[DFT-PBE] tetragonal PrRe2Os2B4 [#81]: density = 13.18 g/cm³, E_hull (compound itself excluded from the hull) = 33 meV atom⁻¹, density of states at the Fermi energy = 0.45 per eV per atom